Calculated properties

hybrid DFT (HSE06) run on CsCaAsS4 [P21/m] finished: calculated VBM–CBM gap = 3.10 eV
vdW-DF-cx run on trigonal NbSe7TeW3 [P3m1], Bi at the W position (BiW) (site 1 of 3), on 1 of 9 sublattice sites finished: electronic DOS in a window of about ±0.4 eV centered on the Fermi energy = 0.343 states/eV per atom
HSE06 + SOC run on Ca2N2F [C2/c] finished: undoped Seebeck coefficient along the best-conducting direction at 300 K = 1 μV K⁻¹, undoped Seebeck coefficient along the best-conducting direction at 600 K = 2 μV K⁻¹, undoped Seebeck coefficient along the best-conducting direction at 900 K = 3 μV K⁻¹, intrinsic S at T = 300 K along the principal axis with the second-largest σ = -1 μV K⁻¹, intrinsic S at T = 600 K along the principal axis with the second-largest σ = 0 μV K⁻¹, intrinsic S at T = 900 K along the principal axis with the second-largest σ = 0 μV K⁻¹
r2SCAN+D4 run on tetragonal La7O8Te2 [I4mm] (remark: the magnetic order is undecided) finished: largest site-resolved magnetic moment = 0.05 μ_B, saturation magnetization = 0.02 T, absolute DOS spin polarization at E_F = 2 %